Calculated properties

DFT-LDA predicts that tetragonal ordered Mg₀.₂Zn₀.₈O (#87) (remark: doubtful) has a hole effective mass (harmonic mean over directions) of 0.939 m₀.
r2SCAN meta-GGA gives orthorhombic ordered Cd₀.₅Mg₀.₅Se (#36) a hole effective mass (harmonic mean over directions) of 0.491 m₀.
r2SCAN+D3(BJ) predicts that triclinic C₂₀H₁₆ (#2) (pressurized to 4.5 GPa) (remark: doubtful) has a hole effective mass (harmonic mean over directions) of 2.109 m₀.
r2SCAN meta-GGA gives Li3AgSi2O6 (P21) a hole effective mass (harmonic mean over directions) of 3.071 m₀.
WC gives monoclinic CaMg₂S₃ (#12) a hole effective mass (harmonic mean over directions) of 0.564 m₀.
TM predicts that orthorhombic tungsten trisulfide (#60) (pressurized to 0.5 GPa) has a hole effective mass (harmonic mean over directions) of 1.461 m₀.
PBEsol+SOC predicts that trigonal BaZn₂P₂ (#164) (lattice fixed to that of SrZn₂P₂) has a hole effective mass (harmonic mean over directions) of 0.220 m₀.
DFT (PBEsol) predicts that tetragonal Sr₄SbTe₂Cl (#139) has a hole effective mass (harmonic mean over directions) of 0.400 m₀, a Hill-averaged shear modulus GH of 19.94 GPa, an E_Hill of 49.57 GPa, a single-crystal elastic constant C11 of 84.36 GPa and a single-crystal elastic constant C12 of 9.97 GPa.
r2SCAN meta-GGA gives tetragonal Cs₂CaBr₂I₂ (#139) (remark: doubtful) a hole effective mass (harmonic mean over directions) of 1.852 m₀.
r2SCAN meta-GGA predicts that monoclinic Cs₂KInCl₄ (#10) (remark: doubtful) has a hole effective mass (harmonic mean over directions) of 1.498 m₀.
r2SCAN meta-GGA predicts that orthorhombic Sc₃Ga₂Al₃P₈ (#35) ((001) biaxial strain, ε = +0.8%) has a hole effective mass (harmonic mean over directions) of 1.475 m₀, an E_strain of 0.752 meV per atom and a mean in-plane stress σ∥ (positive = tensile) of 0.724 GPa.
rVV10 predicts that tetragonal Cd₂Sn₃ZnO₆ (#99) has a hole effective mass (harmonic mean over directions) of 0.755 m₀.
DFT-LDA predicts that monoclinic ordered Hf₀.₅Zr₀.₅RuN₂ (#10) (remark: doubtful: the gap is so narrow that the bands may be inverted) has a hole effective mass (harmonic mean over directions) of 0.647 m₀.
TASK gives monoclinic Ta₂NbSe₆H₃ (#8) a hole effective mass (harmonic mean over directions) of 0.822 m₀.
r2SCAN+rVV10 gives monoclinic CoI₃ (#12) (-1.6% uniaxial deformation along [010]) (remark: doubtful) a hole effective mass (harmonic mean over directions) of 0.806 m₀.
r2SCAN meta-GGA gives orthorhombic Sr₃SSe₂ (#71) a hole effective mass (harmonic mean over directions) of 0.497 m₀, a Hill-averaged shear modulus GH of 31.51 GPa, an E_Hill of 77.29 GPa, a ν (Hill average) of 0.226 and a vL (polycrystal) of 4.605 km s⁻¹.